We ran DFT-r2SCAN on Zn8Cr (No. 139) and found that its unit cell volume is 254.7 Å³ and its number of atoms in the cell is 18.

We ran r²SCAN+rVV10 on SnMgI4 (No. 156) and found that its unit cell volume is 222.3 Å³ and its number of formula units Z is 1.